Computed values

In the lab, ZnS (2H, P63mc) at ambient pressure shows a band gap of 3.91 eV (2 K, gap at Gamma). When wurtzite ZnS [P6$_3$mc, hexagonal] (at 6 GPa) is calculated with HSE06, the theoretical electronic band gap is 3.63 eV.